Simulation summary

Crystal, Symmetry, Theory, Remark, Result, measured
triclinic Li2MnO2F, P-1, r2SCAN+U, -, energy above hull 20 meV/atom; density 3.74 g/cm³, -
monoclinic Na2TiOS2, P21/c, r²SCAN, -, energy above hull 0.0 meV/atom; cohesive energy 4.54 eV/atom; density 2.35 g/cm³, -
rock-salt GaN, Fm-3m, r²SCAN, -, energy above hull 475 meV/atom; cohesive energy 3.99 eV/atom; density 7.42 g/cm³, "GaN (P63mc): cohesive energy = 206 kcal/mol, or 4.47 eV per atom (four-coordinate structure), density = 6.1 g/cm³ (298 K)"
BaSn2O3, C2, r²SCAN, -, energy above hull 92 meV/atom; cohesive energy 4.81 eV/atom; density 5.49 g/cm³; formation energy with spin-orbit coupling -1.954 eV/atom, -
monoclinic Na2Mn2TiSe6, C2/m, r²SCAN, -, energy above hull 4 meV/atom; cohesive energy 3.68 eV/atom; density 4.43 g/cm³, -
monoclinic Ba8NiIn2, C2/m, r²SCAN, -, energy above hull 80 meV/atom; cohesive energy 2.52 eV/atom; density 4.11 g/cm³, -
orthorhombic RbCeHgTe3, Cmcm, r2SCAN+rVV10, -, energy above hull 0.0 meV/atom; cohesive energy 3.42 eV/atom; density 6.14 g/cm³; formation energy with spin-orbit coupling -1.189 eV/atom, -
rhombohedral La3EuZr4O14, R-3m, r²SCAN, -, energy above hull 1 meV/atom; cohesive energy 7.20 eV/atom; density 6.16 g/cm³, -
GdAl3(BO3)4, R32, r²SCAN, -, energy above hull 0.0 meV/atom; cohesive energy 6.75 eV/atom; density 4.33 g/cm³, -
monoclinic Rb2AuF6, C2/m, r²SCAN, -, energy above hull 0.0 meV/atom; cohesive energy 3.20 eV/atom; density 5.32 g/cm³; formation energy with spin-orbit coupling -2.090 eV/atom, -
triclinic BaCu(CO3)2, P-1, r2SCAN+U, -, energy above hull 23 meV/atom; density 4.13 g/cm³, -
monoclinic AgPb5Br12, C2/m, r2SCAN+rVV10, -, energy above hull 51 meV/atom; cohesive energy 2.91 eV/atom; density 5.71 g/cm³; formation energy with spin-orbit coupling -0.802 eV/atom, -
rhombohedral LaNd3O6, R-3, r²SCAN, 4f levels left out, energy above hull 35 meV/atom; density 6.30 g/cm³, -
monoclinic LiAc2NpS6, P21/c, r²SCAN, -, energy above hull 66 meV/atom; cohesive energy 5.12 eV/atom; density 5.98 g/cm³; formation energy with spin-orbit coupling -2.056 eV/atom, -
monoclinic AgGeF6, C2/m, r2SCAN+rVV10, -, energy above hull 31 meV/atom; cohesive energy 3.72 eV/atom; density 4.54 g/cm³, -
trigonal CsGd(SO4)2, P-3, r²SCAN, -, energy above hull 0.0 meV/atom; cohesive energy 5.01 eV/atom; density 3.68 g/cm³, -